## In₂Al₃As₄Sb in Cm
r²SCAN results
conventional cell volume: 524.0 Å³
number of formula units Z: 2

## TaNb₂Ag₆ in R3̄m
r²SCAN results
volume of the conventional unit cell (hexagonal axes): 461.6 Å³
number of atoms in the cell: 27